DFT results

rhombohedral GeSb₂STe₃ [R3m] / rev-vdW-DF2 / conventional cell volume (hexagonal axes, Z = 3): 638.3 Å³
orthorhombic niobium boride Nb₃B₄ [Immm] / r²SCAN+rVV10 / conventional cell volume (14 atoms): 145.7 Å³
trigonal Ge₆SiC [P3m1] / PET-OMAD-S (machine-learned potential) / conventional cell volume: 156.2 Å³ / number of atoms in the cell: 8 / volume per atom: 19.53 Å³
tetragonal barium copper phosphide Ba₅Cu₄₂P₁₀ [P4/mmm] / DFT (r2SCAN) / conventional cell volume: 858.4 Å³ / number of formula units Z: 1
orthorhombic intermetallic Fe₃Co₃Pt₂ [Amm2] / DFT (r2SCAN) / conventional cell volume (Z = 2): 203.0 Å³ / volume per atom: 12.69 Å³
tetragonal yttrium germanide Y₁₁Ge₁₀ [I4/mmm] / DFT (r2SCAN) / conventional cell volume (84 atoms): 1966 Å³
orthorhombic nickel platinum palladium silicide Ni₂PtPd₃Si₃ [Amm2] / DFT-PBEsol / conventional cell volume (Z = 2): 236.9 Å³
cubic sodium chlorate / vdW-DF-cx / conventional cell volume (20 atoms): 289.8 Å³
tetragonal lanthanum iron aluminum oxide La₃FeAl₂O₉ [P4/mmm] / CHGNet 0.3.0 (machine-learned potential) / conventional cell volume: 172.1 Å³ / number of formula units Z: 1
tetragonal intermetallic BaMgPt₂Zn [I-4m2] / DFT-PBEsol / conventional cell volume (Z = 2): 210.9 Å³ / volume per atom: 21.09 Å³
tetragonal intermetallic Ta₆ZrRu [I4/mmm] / DFT-PBEsol / conventional cell volume: 276.4 Å³ / number of formula units Z: 2 / volume per atom: 17.27 Å³
AuCu [I41/amd] / DFT-PBEsol / conventional cell volume: 114.6 Å³ / number of formula units Z: 4 / volume per atom: 14.32 Å³